Calculated properties

When cupromolybdite (Cu3Mo2O9) is calculated with r2SCAN, the electron density-of-states effective mass is 12 mₑ, the effective density of states for electrons at T = 300 K is 1e+21 cm^-3, the E(next same-spin CB) − E(lowest CB) is 0.00 eV, the mh is 15 mₑ, the valence-band density-of-states effective mass is 12 mₑ and the hole effective density of states (Nv) at 300 K is 1e+21 cm^-3.

When CuFe2InSe4 [I-42m] is calculated with r2SCAN, the electron density-of-states effective mass is 0.68 mₑ, the effective density of states for electrons at T = 300 K is 1.4e+19 cm^-3, the E(next same-spin CB) − E(lowest CB) is 0.55 eV, the mh is 1.4 mₑ, the valence-band density-of-states effective mass is 3.6 mₑ and the hole effective density of states (Nv) at 300 K is 1.7e+20 cm^-3.